DFT results

Q: What does r2SCAN+rVV10 give for La4SiO2 (space group Cmcm)?
A: The conventional cell volume is 627.8 Å³, the number of atoms in the cell is 28 and the volume per atom is 22.42 Å³.

Q: What does OFR2 give for gamma-FeSi₂?
A: The conventional cell volume (12 atoms) is 152.4 Å³.

Q: What does r2SCAN meta-GGA give for Al₄SrNa₂Si₄O₁₆ (space group Iba2)?
A: The conventional cell volume is 1391 Å³ and the number of formula units Z is 4.

Q: What does vdW-DF give for cubic CaVO3 (space group Pm-3m)?
A: The conventional cell volume is 56.65 Å³ and the number of formula units Z is 1.

Task: estimate the r2SCAN+D4 result for GaAlBaB₂O₇ (space group R3).
Answer: conventional cell volume (hexagonal axes, Z = 3) 545.2 Å³

Task: estimate the r2SCAN meta-GGA result for RhNiLa₂B₂N₂ (space group P4̄m2).
Answer: conventional cell volume (Z = 1) 107.8 Å³

Task: estimate the BEEF-vdW result for Bi₂In₂Au₅Co (space group P3m1).
Answer: conventional cell volume (10 atoms) 233.6 Å³

Q: What does GGA-PBEsol give for AlN (space group P6̄m2)?
A: The conventional cell volume (2 atoms) is 17.94 Å³ and the volume per atom is 8.968 Å³.

Task: estimate the r2SCAN meta-GGA result for PtLi₂Sb (space group F4̄3m).
Answer: conventional cell volume 251.0 Å³ and number of atoms in the cell 16

Task: estimate the rev-vdW-DF2 result for Pb₄Se₃Te (space group P4mm).
Answer: conventional cell volume 245.9 Å³, number of formula units Z 1 and volume per atom 30.74 Å³

Task: estimate the r2SCAN+rVV10 result for Tl6HgO4 (space group P-3m1).
Answer: conventional cell volume (Z = 1) 246.2 Å³

Q: What does r2SCAN meta-GGA give for Hg₂AgPu₅ (space group Pn3̄m)?
A: The conventional cell volume is 398.1 Å³, the number of atoms in the cell is 16 and the volume per atom is 24.88 Å³.

Task: estimate the r2SCAN meta-GGA result for TaV2B4 (space group Immm).
Answer: conventional cell volume 127.1 Å³ and number of atoms in the cell 14

Q: What does r2SCAN+rVV10 give for BiTaS2 (space group P63/mmc)?
A: The conventional cell volume is 171.7 Å³, the number of atoms in the cell is 8 and the volume per atom is 21.46 Å³.

Task: estimate the r2SCAN+D3(BJ) result for WMoSSe3 (space group Cm).
Answer: conventional cell volume (24 atoms) 477.8 Å³ and volume per atom 19.91 Å³

Task: estimate the r2SCAN meta-GGA result for L12 Pd₃Sc (space group Pm3̄m).
Answer: conventional cell volume (Z = 1) 62.76 Å³

Task: estimate the HSE06 hybrid DFT result for HfLi₂O₃ (space group C2/c).
Answer: conventional cell volume 240.0 Å³ and number of formula units Z 4

Q: What does r2SCAN meta-GGA give for ZrSnGe (space group P4/nmm)?
A: The conventional cell volume (6 atoms) is 128.6 Å³.

Task: estimate the r2SCAN+rVV10 result for NaCr4Ru(CO)20(C2HNF2)3(CN)F2 (space group P1).
Answer: conventional cell volume 940.4 Å³, number of formula units Z 1 and volume per atom 13.83 Å³

Task: estimate the r2SCAN meta-GGA result for SnSi3O8 (space group P-4).
Answer: conventional cell volume 193.3 Å³ and number of formula units Z 1

Q: What does r2SCAN meta-GGA give for ZnAu₆Nb (space group P4/mmm)?
A: The conventional cell volume is 138.1 Å³ and the number of formula units Z is 1.

Q: What does GGA-PBE give for AlSc₃YN₅ (space group R3m)?
A: The conventional cell volume (hexagonal axes) is 346.4 Å³ and the number of formula units Z is 3.

Task: estimate the SevenNet-l3i5 (machine-learned potential) result for HoAsO₄ (space group I4₁/amd).
Answer: conventional cell volume 321.9 Å³ and number of atoms in the cell 24

Q: What does r2SCAN meta-GGA give for L12 Zn₃Ti?
A: The conventional cell volume is 58.32 Å³, the number of formula units Z is 1 and the volume per atom is 14.58 Å³.